At the optB88-vdW level, ordered Hf0.75Zr0.25S2 (R-3m) (under uniaxial strain of +3.6% in the [1-100] direction) shows a conduction-band effective mass of 0.49 m₀.

When CaAl2Si2O8 (anorthite, P-1) is measured, the longitudinal speed of sound is 7050 m/s (298 K, average over crystal directions) and the transverse speed of sound is 3.8 km/s. According to r2SCAN, CAS2 (P-1) has a B/G ratio of 2.25, a longitudinal wave speed c_L of 7.38 km/s, a speed of sound (transverse waves) of 3.90 km/s, an average sound velocity of 4.36 km/s, a Debye temperature θ_D of 551 K and a κ_min of 1.5 W/(m·K).

Measurements on SnO (P4/nmm) find a cohesive energy of 837.1 kJ/mol (standard enthalpy of atomisation at 298 K) and a formation enthalpy of -67.7 kcal/mol (291 K). Measurements on SnO (tetragonal, P4/nmm) find a density of 6.45 g/cm³ (298 K). At the r2SCAN+rVV10 level, tin(II) oxide (Pmn2_1) shows an energy above the hull (EAH) of 130 meV/atom, an E_coh of 4.49 eV per atom, a D_calc of 5.88 g cm⁻³ and a SOC-corrected formation energy of -1.324 eV per atom.

According to r2SCAN+rVV10, melt-quenched amorphous TaBiHfTiOx (Ta:Bi:Hf:Ti = 47:19:18:16) (remark: a learned potential made the glass; this method failed its lab check; its conductivities tend to be low) has a k_AF (T = 600 K) of 0.814 W/(m·K).

According to r2SCAN+rVV10, the Ca (001)/CaF2 (110) interface (remark: this method failed a lab check: a work of adhesion's change between two substrates) has a work of separation of 0.48 J/m^2, a metal–substrate work of adhesion W_a (not exceeding 2σ_metal) of 0.48 J/m^2 and a wetting angle of 97 degrees.

According to r2SCAN+rVV10, C6H16Br2GeP2 (C2/c) has an E_form of -0.26 eV per atom.

At the r2SCAN level, CaNb3O6 (Immm) shows a band-gap shift per unit pressure of -3.1 meV/GPa, a calculated volume deformation potential of the band gap a_V of 0.57 eV, a calculated hydrostatic deformation potential of the lowest direct gap (dE/d ln V) of -1.33 eV, a log-log slope of magnetic moment versus volume of 1.59 and a bulk modulus (K) of 182 GPa.

At the r2SCAN+rVV10 level, C13H9BrF5N (Pc) shows a conduction-band effective mass normal to the (001) plane of 2.6 m₀, an electron effective mass along b of 2.8 m₀ and a m_e* along a of 5.6 m₀.

According to r2SCAN, ScHf4Zr3N8 (R-3m) has an elastic stiffness C11 of 476 GPa, an elastic stiffness C12 of 145 GPa, an elastic stiffness C13 of 173 GPa, an elastic stiffness C33 of 439 GPa, an elastic stiffness C44 of 194 GPa and an elastic stiffness C14 of -39.5 GPa.

According to r2SCAN, Cu3Sn4O12 (Im-3) has an electric field gradient V_zz at O of -12.6 ×10²¹ V/m², an O quadrupolar asymmetry parameter η_Q of 0.12, a magnitude of the O quadrupole coupling constant of 7.81 MHz and a frequency of the uppermost O NQR line of 2.34 MHz.

At the r2SCAN+rVV10 with HSE06 band edges level, the monolayer WSe2/HfN (100) interface (remark: this method failed a lab check: a barrier's change between two contacts, against spectra) shows an electron injection barrier of 0.494 eV and a hole injection barrier of 1.255 eV.

According to r2SCAN+SOC, electrons in Hg2Ge2AsP3 (C2) (remark: The undoped crystal's own electrons and holes change the coefficient by 10 μV/K or more up to 10¹⁸ per cm³ at 600 K and up to 10¹⁸ at 900 K, and the second set's often at heavier doping and lower temperature too. Those values hang on the gap, and on giving electrons and holes the same relaxation time. r2SCAN usually makes a gap too narrow. HSE06 gives these bands a gap of 0.49 eV) has a maximum S²σ/τ at 600 K for abs(S) ≥ 100 μV/K of 1.5 ×10¹⁰ W/(m K² s) and a maximum S²σ/τ at 900 K for abs(S) ≥ 100 μV/K of 3.4 ×10¹⁰ W/(m K² s).

At the r2SCAN+D3(BJ) level, Mo6Al7 (R-3m) (under uniaxial strain of -2% in the [0001] direction) shows a density of electronic states g(E) within roughly 0.4 eV on either side of the Fermi level of 0.511 states/eV per atom, a strain energy of 6.688 meV/atom and a uniaxial stress σ (positive in tension) of -7.351 GPa.

According to r2SCAN, the (0001) surface of aluminium monoselenide (R3m) has a surface energy per unit area of 0.03 J/m^2.

At the PET-OMat-S (machine-learned potential) level, Au3In (Pm-3m) shows a lowest ω_opt(Γ) (< 0 if imaginary) of 34.51 cm-1.

At the r2SCAN+rVV10 level, La4GaTeS2 (P2/m) shows an unscreened free-carrier plasma energy ħω_p of 2.68 eV, a smallest principal value of unscreened ħω_p of 2.38 eV, a lowest bulk plasmon energy of 11.11 eV, a plasmonic quality factor −ε_1/ε_2 at 633 nm of 0.02, a solar absorptance at zero transmittance of 56 % and a T_lum (film thickness 10 nm) of 56 %.

According to r2SCAN, Sc3AlO (Cmcm) has an average Bader volume of Sc of 13.5 Å3, an average Bader volume of Al of 32.6 Å3 and an average Bader volume of O of 12.6 Å3.

According to MACE-MPA-0 (machine-learned potential), In2Al3GaAs4Sb2 (Cm) has an E_form of -0.25 eV per atom.

According to r2SCAN, HfIrGa2 (Cmcm) has an unscreened free-carrier plasma energy ħω_p of 4.41 eV, a smallest principal value of unscreened ħω_p of 3.36 eV, a lowest bulk plasmon energy of 18.71 eV, a plasmonic quality factor −ε_1/ε_2 at 633 nm of 0.05, a solar absorptance at zero transmittance of 45 % and a T_lum (film thickness 10 nm) of 26 %.

According to HSE06, TlAlPAs (R3m) (in the InAlPAs lattice) has a calculated minimum direct band gap of 0.879 eV.

According to r2SCAN, La8Cu2Zn (C2/m) (remark: metallic, and in good metals electrons carry most of the heat) has a B/G ratio of 2.16, a longitudinal wave speed c_L of 2.89 km/s, a speed of sound (transverse waves) of 1.54 km/s, an average sound velocity of 1.72 km/s, a Debye temperature θ_D of 165 K and a κ_min of 0.34 W/(m·K).

At the r2SCANh level, BaCaV2O7 (C2) shows a calculated E_gap of 4.69 eV.

At the r2SCAN level, the (10-11) surface of lithium vanadium disulfide (P-3m1) (terminated by half a plane of Li over S) shows an atom-projected moment m of the V atoms closest to the surface of 1.26 Bohr magnetons.

According to HSE06+D3, thiourea phase V (thiocarbamide) (4 GPa) (remark: doubtful) has a hole conductivity effective mass (directional harmonic mean) of 0.973 m₀.